Calculated properties

compound	functional	result
orthorhombic SrCaGe (001) covered by orthorhombic W2C (010)	r²SCAN+rVV10	shortest nearest-neighbour distance across the interface 2.55 Å; interface dipole Δ 2.27 eV
cubic RbH (100) covered by cubic PdSb2 (100), coincidence cell 2	r²SCAN+rVV10	shortest nearest-neighbour distance across the interface 1.76 Å; interface dipole Δ 1.53 eV
orthorhombic MoO3 (100) covered by tetragonal CuAl2 (101)	r²SCAN+rVV10	shortest nearest-neighbour distance across the interface 1.74 Å; interface dipole Δ -1.85 eV
tetragonal Cu2S (101) covered by cubic Pt (100)	r²SCAN+rVV10	shortest nearest-neighbour distance across the interface 2.28 Å; interface dipole Δ 0.889 eV
cubic MgTe2 (110) covered by cubic LaPt2 (110)	r²SCAN+rVV10	shortest nearest-neighbour distance across the interface 2.61 Å; interface dipole Δ -1.31 eV
cubic C (110) covered by monoclinic AlNbO4 (001)	r²SCAN+rVV10	shortest nearest-neighbour distance across the interface 1.44 Å
6H SiC (0001)B covered by cubic Fe (110)	r²SCAN+rVV10	shortest nearest-neighbour distance across the interface 1.93 Å; interface dipole Δ -0.54 eV
Cmcm YSi(111) on F-43m InSb(110)	r²SCAN+rVV10	shortest nearest-neighbour distance across the interface 2.66 Å; interface dipole Δ -0.59 eV
trigonal Ge2Sb2Te5 (0001) covered by cubic NbN (100)	r²SCAN+rVV10	shortest nearest-neighbour distance across the interface 3.07 Å; interface dipole Δ -0.872 eV
tetragonal MgF2 (110) covered by cubic Cu (111)	r²SCAN+rVV10	shortest nearest-neighbour distance across the interface 2.11 Å; interface dipole Δ 0.25 eV
triclinic In4Sn3O12 (01-1) covered by cubic HfN (100)	r²SCAN+rVV10	shortest nearest-neighbour distance across the interface 1.94 Å; interface dipole Δ -2.68 eV
cubic Pr2O3 (110) covered by hexagonal Mg (10-11)	r²SCAN+rVV10	shortest nearest-neighbour distance across the interface 1.97 Å; interface dipole Δ 2.27 eV
Fm-3m ErSb(100) on I-42m Zr3GeO8(001)	r²SCAN+rVV10	shortest nearest-neighbour distance across the interface 2.03 Å; interface dipole Δ -0.18 eV
trigonal CaZn2P2 (0001) covered by tetragonal Ba2Nb5O9 (001)	r²SCAN+rVV10	shortest nearest-neighbour distance across the interface 2.19 Å; interface dipole Δ -0.84 eV
cubic TlBr (110) covered by hexagonal Hf2S (10-10)	r²SCAN+rVV10	shortest nearest-neighbour distance across the interface 2.65 Å; interface dipole Δ 0.467 eV
orthorhombic PtO2 (110) covered by cubic SrTl (100)	r²SCAN+rVV10	shortest nearest-neighbour distance across the interface 2.29 Å; interface dipole Δ -4.61 eV
cubic BaF2 (111) covered by W (110) [Im-3m], coincidence cell 2	r²SCAN+rVV10	shortest nearest-neighbour distance across the interface 2.08 Å; interface dipole Δ 1.40 eV
cubic ZnS (110) covered by hexagonal YSi2 (10-10)	r²SCAN+rVV10	shortest nearest-neighbour distance across the interface 2.48 Å; interface dipole Δ -0.583 eV
orthorhombic InSbS3 (001) covered by cubic Nb (110)	r²SCAN+rVV10	shortest nearest-neighbour distance across the interface 2.40 Å; interface dipole Δ 0.10 eV
Pm-3m SrMg(110) on P2/c ZnWO4(110)	r²SCAN+rVV10	shortest nearest-neighbour distance across the interface 1.98 Å; interface dipole Δ -2.17 eV
orthorhombic AlGaN2 (100) [wurtzite (11-20)] covered by trigonal SiO2 (10-10)	r²SCAN+rVV10	shortest nearest-neighbour distance across the interface 1.74 Å
tetragonal BaTe3 (001) covered by tetragonal MnPt (001)	r²SCAN+rVV10	shortest nearest-neighbour distance across the interface 2.62 Å; interface dipole Δ 0.06 eV
tetragonal AlGaAs2 (100) [zincblende (110)] covered by cubic Na (110)	r²SCAN+rVV10	shortest nearest-neighbour distance across the interface 2.86 Å; interface dipole Δ -1.59 eV
R-3m PdCoO2(01-12) on Pm-3m RbHgF3(110)	r²SCAN+rVV10	shortest nearest-neighbour distance across the interface 1.84 Å; interface dipole Δ -1.26 eV
Fm-3m ThSe(100) on R-3m Al4C3(0001)	r²SCAN+rVV10	shortest nearest-neighbour distance across the interface 2.72 Å; interface dipole Δ -0.175 eV
monoclinic As2S3 (010) covered by tetragonal WSi2 (101)	r²SCAN+rVV10	shortest nearest-neighbour distance across the interface 2.09 Å; interface dipole Δ 0.65 eV
orthorhombic Na2PtO2 (010) covered by cubic SiC2N4 (100)	r²SCAN+rVV10	shortest nearest-neighbour distance across the interface 2.37 Å
R-3m Sb(0001) on I41/a CaZnF4(001)	r²SCAN+rVV10	shortest nearest-neighbour distance across the interface 3.09 Å; interface dipole Δ -0.02 eV
cubic AlSb (111)B covered by hexagonal Ti (0001)	r²SCAN+rVV10	shortest nearest-neighbour distance across the interface 2.71 Å; interface dipole Δ -0.657 eV
R-3m PtCoO2(0001) on P-3m1 Er2O2Se(0001)	r²SCAN+rVV10	shortest nearest-neighbour distance across the interface 2.06 Å; interface dipole Δ 1.07 eV
Fm-3m Cu(110) on P-6m2 InSe(0001), fit 2	r²SCAN+rVV10	shortest nearest-neighbour distance across the interface 2.37 Å; interface dipole Δ 0.215 eV
tetragonal SrWO4 (001) covered by rhombohedral LaCuO3 (01-12)	r²SCAN+rVV10	shortest nearest-neighbour distance across the interface 2.47 Å; interface dipole Δ -0.97 eV